1. Cd3Ni/amorphous Al2O3 stack: r2SCAN (remark: a learned potential made the glass; this method failed a lab check: effective work function on HfO₂) WF_eff 3.801 eV
2. Imm2 SrSi6N8(010) on P63mc CdSe(11-20): r2SCAN+rVV10 W_sep 0.996 J m⁻², shortest nearest-neighbor distance across the interface 1.88 Å, interface dipole potential 0.502 eV
3. KP in P212121, T = 300 K: r2SCAN+rVV10 frequency at 50% cumulative lattice thermal conductivity for 100 nm grains 53 cm^-1, frequency at 90% cumulative lattice thermal conductivity for 100 nm grains 170 cm^-1
4. Ta2Nb5Pt in I4/mmm: r2SCAN interband contribution to ε2 at 3 eV 14, interband contribution to ε2 at 5 eV 14
5. YCuS2 in P3m1: r2SCAN formation energy from the elements -1.60 eV atom⁻¹
6. Ba2Sr(AsO4)2 in R-3m: HSE06 calculated energy band gap 6.26 eV
7. Dy5S7 in C2/m: r2SCAN formation energy from the elements -2.40 eV atom⁻¹
8. PdTe2/ML Bi2Te3 junction: r2SCAN+rVV10 rigid work of separation 0.281 J m⁻², height of the monolayer above the substrate surface 3.371 Å, contact work function 4.794 eV, vacuum level shift on adding the 2D layer -0.144 eV
9. KAgOsBr6 in P312: r2SCAN+rVV10 shortest Os–Br bond length 2.49 Å, shortest Ag–Br bond length 2.83 Å, shortest K–Br bond length 3.20 Å
10. SiGe3 channel with an amorphous HfxTi1−xO2 (x = 0.9) dielectric: r2SCAN with hybrid band edges (remark: a learned potential made the glass; this method failed its lab check) conduction-band offset ΔEc (Hf0.9Ti0.1O2 relative to SiGe3) 2.162 eV, valence-band offset ΔEv (hole barrier) 2.843 eV
11. RhAsS4 in C2/m: HSE06+SOC relaxation-time-normalized electrical conductivity of the undoped crystal at 900 K 0.0020 ×10¹⁸ per Ω m s
12. Pb3S2Se in Cmcm: HSE06 (remark: doubtful: it includes the strain energy of another functional's geometry) formation energy from the elements -0.56 eV atom⁻¹
13. Ti2Nb8Rh in C2/m: r2SCAN hyperbolic window width 0.00 eV, absorptive part ε2 of the interband dielectric function averaged from 800 to 2500 nm 67
14. D022 VAl3 in I4/mmm, Pb substituting for Al (site 1 of 2), 1 in 27: r2SCAN D(E) averaged from about 0.4 eV below to about 0.4 eV above EF 0.241 states/eV per atom
15. Ca2(BO3)Cl in P21/c: r2SCAN modulus of rigidity 33 GPa, Young's modulus E 86 GPa
16. Ni3Pt4Si in I4/mmm: r2SCAN magnetic polarization J 0.35 T, spin polarization at the Fermi level -65 %
17. MgCdTeSe in I212121, holes: r2SCAN+SOC S at carrier concentration 1e+18 cm⁻³ and T = 300 K 452 μV/K, S at carrier concentration 1e+19 cm⁻³ and T = 300 K 267 μV/K, S at carrier concentration 1e+20 cm⁻³ and T = 300 K 140 μV/K, S at carrier concentration 1e+21 cm⁻³ and T = 300 K 65 μV/K
18. K3Gd(BH4)6 in P21/c: r2SCAN distance to the convex hull 5 meV atom⁻¹, E_coh per atom 3.32 eV atom⁻¹, ρ_calc 1.69 g cm⁻³
19. Al4SnSe7 in Pc, N on Se's site, site 2a at 0.21 0.24 0.93: r2SCAN+rVV10 with HSE06 band edges (remark: further charges may be stable) number of unpaired electrons in the 0 charge state 1, number of unpaired electrons in the -1 charge state 0.00
20. BaHf(AsO4)2 in C2/m: r2SCAN C44 42.9 GPa, C55 31.7 GPa, C66 34.0 GPa, C15 -14.8 GPa, C25 -18.0 GPa, C35 -12.4 GPa
21. GaVO4 in Cmcm: HSE06+BSE binding energy Eb of the lowest-energy direct exciton 1.103 eV, photon energy of the first optically allowed exciton resonance 3.956 eV, 589 nm refractive index with excitonic contributions included 2.151
22. HfO2 in Pca21, interstitial P (P_{i}), at the defect's most favorable μ limit: r2SCAN with HSE06 band edges defect formation energy with EF halfway between the VBM and CBM 4.88 eV
23. Sr4Te2SeS in P2/m: r2SCAN+rVV10 C11 76.5 GPa, C12 21.8 GPa, C13 29.1 GPa, C22 76.5 GPa, C23 29.2 GPa, C33 69.5 GPa
24. m-ZrO2, Sr–Ga complex (SrZr–GaZr): HSE06 (remark: the host may rearrange around Ga_Zr–Sr_Zr(0); shallow levels aren't counted) maximum stable defect charge q 0 e
25. Mg30CrTiO32 in P4/mmm: r2SCAN+U width of the fully spin-polarized energy window below the VBM 0.05 eV, opposite-spin CBM relative to the overall CBM 0.16 eV
26. KMnPuS3 in Cmcm: r2SCAN+rVV10 VB1–VB2 splitting in the spin channel of the VBM 0.00 eV
27. SnGe3STeSe2 in Pm, Pm-type order, 46% pairs of dissimilar atoms: PBEsol (remark: doubtful: the cells may differ in a second way, such as a distortion that only some of them made, so their differences needn't come from the stated change) energy relative to the Pm ordering with 62% unlike pairs 12.30 meV atom⁻¹
28. pyrochlore Lu2Sn2O7: r2SCAN high-frequency dielectric constant 4.07, ionic dielectric constant 16.8, RI 2.02, birefringence δ 0.000, normal-incidence reflectivity from ε∞ 0.114, electronic contribution to the polarizability 16.5 Å³ per formula unit
29. Nb6Mn6BeSi3BP in P3, double counting: fixed, bands: pbesol, kelvin: 600: PBEsol+DMFT at 600 K with no U on the anions and a fixed double counting share of the density of states projected onto magnetic ions at the poorer gap edge in dynamical mean-field theory (0 if there is no gap or a wide band sets it) 0.00 %
30. Li3Mg5PbBi3 in R3m: HSE06 calculated energy band gap 0.62 eV
31. AgCoAsO4 in I-4: r2SCAN+U unsigned quadrupole coupling constant (QCC) of O 7.39 MHz, O NQR frequency ν_NQR (highest line) 2.13 MHz
32. TaNbB in Cmcm: r2SCAN unsigned quadrupole coupling constant (QCC) of Nb 22.1 MHz, Nb NQR frequency ν_NQR (highest line) 3.68 MHz, zz component of the B electric-field-gradient tensor in its principal axis system 0.30 ×10²¹ V/m², ηQ(B) 0.50, unsigned quadrupole coupling constant (QCC) of B 0.291 MHz, B NQR frequency ν_NQR (highest line) 0.151 MHz